Computed values

r2SCAN gives KAsO2 (potassium metaarsenite) (#57) (calculated at 300 K) a 50% thermal conductivity accumulation frequency at 100 nm grain size of 63 1/cm and a 90% thermal conductivity accumulation frequency at 100 nm grain size of 494 1/cm.
r2SCAN+rVV10 predicts that barium lanthanum selenide (BaLa2Se4) (#62) (calculated at 300 K) has a 50% thermal conductivity accumulation frequency at 100 nm grain size of 49 1/cm and a 90% thermal conductivity accumulation frequency at 100 nm grain size of 108 1/cm.
r2SCAN predicts that Ba2RuO2Se2 (#12) (calculated at 600 K) has a 50% thermal conductivity accumulation frequency at 100 nm grain size of 59 1/cm and a 90% thermal conductivity accumulation frequency at 100 nm grain size of 332 1/cm.
r2SCAN+U gives MnGe(BO3)2 (#148) (calculated at 600 K) a 50% thermal conductivity accumulation frequency at 100 nm grain size of 118 1/cm and a 90% thermal conductivity accumulation frequency at 100 nm grain size of 335 1/cm.
r2SCAN+rVV10 predicts that Ba2BeP2 (Ibam) (at 600 K) has a 50% thermal conductivity accumulation frequency at 100 nm grain size of 50 1/cm and a 90% thermal conductivity accumulation frequency at 100 nm grain size of 172 1/cm.
r2SCAN+U gives iron zirconium oxide (Fe2ZrO5) (#63) (calculated at 600 K) a 50% thermal conductivity accumulation frequency at 100 nm grain size of 83 1/cm and a 90% thermal conductivity accumulation frequency at 100 nm grain size of 347 1/cm.
r2SCAN+rVV10 predicts that ordered CaSe0.8S0.2 (#71) (calculated at 300 K) has a 50% thermal conductivity accumulation frequency at 100 nm grain size of 95 1/cm and a 90% thermal conductivity accumulation frequency at 100 nm grain size of 156 1/cm.
r2SCAN+rVV10 gives cadmium beryllium telluride (CdBeTe2) (#33) (calculated at 600 K) a 50% thermal conductivity accumulation frequency at 100 nm grain size of 36 1/cm and a 90% thermal conductivity accumulation frequency at 100 nm grain size of 114 1/cm.
r2SCAN+rVV10 gives AuF (gold monofluoride) (#11) (calculated at 600 K) a 50% thermal conductivity accumulation frequency at 100 nm grain size of 66 1/cm and a 90% thermal conductivity accumulation frequency at 100 nm grain size of 179 1/cm.
r2SCAN gives La2OS2 (#14) (calculated at 300 K) a 50% thermal conductivity accumulation frequency at 100 nm grain size of 54 1/cm and a 90% thermal conductivity accumulation frequency at 100 nm grain size of 139 1/cm.
r2SCAN+rVV10 predicts that β-GaSe (P63/mmc) (at 600 K) has a 50% thermal conductivity accumulation frequency at 100 nm grain size of 64 1/cm and a 90% thermal conductivity accumulation frequency at 100 nm grain size of 106 1/cm.
r2SCAN+U predicts that magnesium niobium molybdenum oxide (Mg2NbMoO6) (#146) (calculated at 300 K) has a 50% thermal conductivity accumulation frequency at 100 nm grain size of 101 1/cm and a 90% thermal conductivity accumulation frequency at 100 nm grain size of 213 1/cm.
r2SCAN+U gives 9R-caesium nickel fluoride (calculated at 300 K) a 50% thermal conductivity accumulation frequency at 100 nm grain size of 47 1/cm and a 90% thermal conductivity accumulation frequency at 100 nm grain size of 187 1/cm.
r2SCAN gives 2H-LiNbS2 (calculated at 600 K) a 50% thermal conductivity accumulation frequency at 100 nm grain size of 138 1/cm and a 90% thermal conductivity accumulation frequency at 100 nm grain size of 177 1/cm.
r2SCAN gives YSc(BO3)2 (#148) (calculated at 300 K) a 50% thermal conductivity accumulation frequency at 100 nm grain size of 107 1/cm and a 90% thermal conductivity accumulation frequency at 100 nm grain size of 250 1/cm.
r2SCAN predicts that perrierite-type Sr4Ti5Si4O22 (#12) (calculated at 300 K) has a 50% thermal conductivity accumulation frequency at 100 nm grain size of 80 1/cm and a 90% thermal conductivity accumulation frequency at 100 nm grain size of 346 1/cm.